With r2SCAN, we obtain for an interstitial carbon atom (C_i) in GeN2Zr3 (No. 194) a C–host binding energy for a single guest atom of -1.27 eV, a relaxation volume of one C interstitial of 6.8 Å3 and a difference in total cell magnetic moment (with minus without one interstitial C atom) of 0.00 Bohr magnetons.